compound & method & cell volume V [Å³] & number of formula units Z & volume per atom [Å³] \\
\hline
cubic perovskite NaO3Ta & SevenNet-0 (machine-learned potential) & 63.16 & 1 & 12.63 \\